First-principles data

| Formula | Symmetry | Method | Result |
|---|---|---|---|
| La3Tl2Sn5 | Cmmm, no. 65 | r2SCAN | ρλ product along the least favorable axis 28.2 ×10⁻¹⁶ Ω m² |
| Pd2AuTe4 | C2/m | r²SCAN+rVV10 | ρλ product along the least favorable axis 18.9 ×10⁻¹⁶ Ω m² |
| Sr2Mg3ZnSn4 | P-4m2, no. 115 | r2SCAN | ρλ product along the least favorable axis 409 ×10⁻¹⁶ Ω m² |
| SrAu4Si | Cmcm, no. 63 | r2SCAN | ρλ product along the least favorable axis 40.9 ×10⁻¹⁶ Ω m² |
| Y6Au2Al | Immm, no. 71 | r2SCAN | ρλ product along the least favorable axis 34.6 ×10⁻¹⁶ Ω m² |
| CeMgTl | P-62m, no. 189 | r2SCAN | ρλ product along the least favorable axis 803 ×10⁻¹⁶ Ω m² |
| Mn2Fe | Cmcm, no. 63 | r2SCAN | ρλ product along the least favorable axis 48.0 ×10⁻¹⁶ Ω m² |
| Sc3TiIn4 | P4/mmm, no. 123 | r2SCAN | ρλ product along the least favorable axis 47.9 ×10⁻¹⁶ Ω m²; degree of spin polarization of the current -3 % |
| Sc2WAl3 | P63/mmc, no. 194 | r2SCAN | ρλ product along the least favorable axis 31.8 ×10⁻¹⁶ Ω m² |
| Sr2Pd6Sb3 | P-62m, no. 189 | r2SCAN | ρλ product along the least favorable axis 44.2 ×10⁻¹⁶ Ω m² |
| MAX-phase Zr2GaC | - | r2SCAN | ρλ product along the least favorable axis 65.3 ×10⁻¹⁶ Ω m² |
| Sr2Cu4SnAs3 | P-4m2, no. 115 | r2SCAN | ρλ product along the least favorable axis 74.3 ×10⁻¹⁶ Ω m² |
| W2Ru5AlB2 | P4/mbm, no. 127 | r2SCAN | ρλ product along the least favorable axis 76.9 ×10⁻¹⁶ Ω m² |
| Fe3Pd12Al | P4/mmm | r2SCAN | ρλ product along the least favorable axis 19.9 ×10⁻¹⁶ Ω m²; degree of spin polarization of the current 50 % |
| Hf3Rh4Ge2Si2 | Immm, no. 71 | r2SCAN | ρλ product along the least favorable axis 28.4 ×10⁻¹⁶ Ω m² |
| Au4InBi2Sb | I4/mmm, no. 139 | r²SCAN+rVV10 | ρλ product along the least favorable axis 9.60 ×10⁻¹⁶ Ω m² |